According to HSE06, EuFeGe<sub>3</sub> [#107] (remark: doubtful) has a lowest optical phonon at the zone centre (negative if imaginary) of 38.35 cm⁻¹.

At the rVV10 level, Hf<sub>2</sub>TiTe<sub>6</sub> [#164] (+2% biaxial strain in the (0001) plane) shows a lowest optical phonon at the zone centre (negative if imaginary) of 18.47 cm⁻¹.

At the r²SCAN level, ordered ZnS<sub>0.5</sub>Se<sub>0.25</sub>Te<sub>0.25</sub> [#6] shows a lowest optical phonon at the zone centre (negative if imaginary) of 49.73 cm⁻¹, a mean electronic relative permittivity of 6.256 and a long-wavelength refractive index (mean over directions) of 2.501.

At the PBEsol level, Ba<sub>3</sub>SiAlSn<sub>2</sub> [#44] shows a lowest optical phonon at the zone centre (negative if imaginary) of 44.31 cm⁻¹.

At the PBEsol level, K<sub>2</sub>PtTe<sub>2</sub> [#36] shows a lowest optical phonon at the zone centre (negative if imaginary) of 12.24 cm⁻¹, a mean electronic relative permittivity of 7.076 and a long-wavelength refractive index (mean over directions) of 2.660.

According to PBEsol, Mg<sub>2</sub>PN<sub>3</sub> [#36] (-1% biaxial strain in the (100) plane) has a lowest optical phonon at the zone centre (negative if imaginary) of 237.3 cm⁻¹, a mean lattice thermal conductivity at 300 K of 25.90 W/(m K) and a mean lattice thermal conductivity at 300 K with a single isotope of each element of 26.55 W/(m K).

According to HSE06, Ba2InPO6 [Fm-3m] (+2.25% biaxial strain in the (001) plane, other dimensions held) has a lowest optical phonon at the zone centre (negative if imaginary) of 129.5 cm⁻¹.

According to HSE06, Zr2Al [I4/mcm] (+4.5% uniaxial strain along [100], other dimensions held) has a lowest optical phonon at the zone centre (negative if imaginary) of 82.79 cm⁻¹.

According to PBEsol, RbIrSe<sub>2</sub> [#166] has a lowest optical phonon at the zone centre (negative if imaginary) of 72.54 cm⁻¹.

According to r²SCAN, TaTi<sub>2</sub>SiC<sub>4</sub> [#156] has a lowest optical phonon at the zone centre (negative if imaginary) of 97.18 cm⁻¹.

At the PBEsol level, Pt<sub>5</sub>SiAs [#123] (remark: doubtful) shows a lowest optical phonon at the zone centre (negative if imaginary) of 31.75 cm⁻¹.

At the PBEsol level, ordered CaHf<sub>0.5</sub>Zr<sub>0.5</sub>Sb<sub>0.5</sub>P<sub>1.5</sub> [#6] (at 4 GPa) shows a lowest optical phonon at the zone centre (negative if imaginary) of 86.87 cm⁻¹.

At the PBEsol level, ordered In<sub>0.75</sub>Al<sub>0.25</sub>Sb [#115] shows a lowest optical phonon at the zone centre (negative if imaginary) of 35.17 cm⁻¹, a mean lattice thermal conductivity at 300 K of 9.257 W/(m K), a lattice thermal conductivity across the c axis at 300 K of 10.04 W/(m K), a lattice thermal conductivity along the c axis at 300 K of 7.689 W/(m K) and a mean lattice thermal conductivity at 300 K with a single isotope of each element of 9.305 W/(m K).

According to MACE-MPA-0 (machine-learned potential), MnPb<sub>2</sub> [#140] (+1.5% shear strain between [110] and [001]) has a lowest optical phonon at the zone centre (negative if imaginary) of 41.06 cm⁻¹.

At the PBEsol level, NbCrN [P4/nmm] (+1% uniaxial strain along [001]) shows a lowest optical phonon at the zone centre (negative if imaginary) of 138.1 cm⁻¹.

At the Stillinger-Weber (force field) level, ordered Cd<sub>0.5</sub>Hg<sub>0.25</sub>Zn<sub>0.25</sub>Te [#115] shows a lowest optical phonon at the zone centre (negative if imaginary) of 42.34 cm⁻¹.

At the HSE06 level, WC-type MoN [P-6m2] (+1.2% shear strain between [11-20] and [0001]) shows a lowest optical phonon at the zone centre (negative if imaginary) of 503.1 cm⁻¹.

According to rVV10, ordered SnS<sub>1.5</sub>Se<sub>0.5</sub> [#164] has a lowest optical phonon at the zone centre (negative if imaginary) of 61.81 cm⁻¹.

At the r2SCAN+D4 level, KCuCl<sub>2</sub> [#122] (-0.75% biaxial strain in the (001) plane) shows a lowest optical phonon at the zone centre (negative if imaginary) of 48.97 cm⁻¹, a mean electronic relative permittivity of 3.166 and a long-wavelength refractive index (mean over directions) of 1.779.

At the SevenNet-l3i5 (machine-learned potential) level, Y<sub>3</sub>Sc<sub>2</sub>In<sub>2</sub>N<sub>7</sub> [#139] shows a lowest optical phonon at the zone centre (negative if imaginary) of 71.58 cm⁻¹.

According to r²SCAN, LuCoH<sub>6</sub> [#166] (+2.25% biaxial strain in the (0001) plane) has a lowest optical phonon at the zone centre (negative if imaginary) of 46.52 cm⁻¹, a mean electronic relative permittivity of 7.221, a long-wavelength refractive index (mean over directions) of 2.687 and a birefringence (extraordinary less ordinary index) of 0.133.

According to HISS, NiGa [Cmcm] (on the lattice of NbGa) has a lowest optical phonon at the zone centre (negative if imaginary) of 47.16 cm⁻¹.

According to PBEsol, TiMn<sub>2</sub>Ga [#225] (on the lattice of WMn2Ga) has a lowest optical phonon at the zone centre (negative if imaginary) of 220.1 cm⁻¹.

According to PET-MAD-S 1.6 (machine-learned potential), NaInS<sub>2</sub> [#164] has a lowest optical phonon at the zone centre (negative if imaginary) of 98.89 cm⁻¹, a mean lattice thermal conductivity at 300 K of 3.021 W/(m K), a lattice thermal conductivity across the c axis at 300 K of 3.482 W/(m K), a lattice thermal conductivity along the c axis at 300 K of 2.097 W/(m K) and a mean lattice thermal conductivity at 300 K with a single isotope of each element of 3.024 W/(m K).